Computed values

Crystal & Symmetry & Functional & Remark & ω_max(Γ) [cm^-1] \\
\hline
Cu2HgGeS2Te2 & C2, #5 & GGA-PBEsol & without LO-TO splitting & 331 \\